Computed values

crystal & symmetry & theory & result \\
\hline
LiC$_{12}$ & P6/mmm, #191 & rev-vdW-DF2 & unit cell volume 110.8 Å³; number of formula units Z 1 \\
Cu$_{2}$La$_{2}$Mg$_{2}$Si$_{3}$Ge & C2, #5 & HISS & unit-cell volume 387.0 Å³; number of formula units Z 2; volume per atom 19.35 Å³ \\
MgMoSe4 & P2/c & PET-OMAD-S (machine-learned potential) & conventional cell volume (Z = 2) 272.8 Å³ \\
K$_{2}$ClBr & P4/mmm, #123 & TPSS & unit cell volume 143.4 Å³; number of formula units Z 1; volume per atom 35.86 Å³ \\
NiCoRuSi$_{6}$ & P3m1, #156 & DFT (PBEsol) & volume of the unit cell 121.2 Å³; number of formula units Z 1 \\
Ru$_{5}$Mo$_{2}$Ti$_{3}$ & P4/mmm, #123 & r2SCAN meta-GGA & unit cell volume (10 atoms) 145.0 Å³; volume per atom 14.50 Å³ \\
AsP$_{2}$N$_{5}$ & Cm, #8 & DFT (PBEsol) & unit cell volume (Z = 2) 161.9 Å³ \\
GaMo$_{2}$C & R3m, #160 & DFT (PBEsol) & unit-cell volume (hexagonal axes, Z = 3) 155.4 Å³ \\
ThY$_{3}$N$_{3}$F$_{2}$ & R3m, #160 & r2SCAN meta-GGA & conventional cell volume (hexagonal axes) 403.1 Å³; number of formula units Z 3 \\
ordered SnTe$_{0.625}$S$_{0.375}$ & Cm, #8 & rev-vdW-DF2 & unit cell volume 956.3 Å³; number of atoms in the cell 32 \\
AgCuSO$_{4}$ & I$\bar{4}$, #82 & MACE-MPA-0 (machine-learned potential) & unit cell volume 200.5 Å³; number of formula units Z 2; volume per atom 14.32 Å³ \\
Sn$_{2}$Au$_{2}$PdSb & P$\bar{4}$m2, #115 & PET-MAD-S 1.6 (machine-learned potential) & cell volume 139.0 Å³; number of atoms in the cell 6; volume per atom 23.16 Å³ \\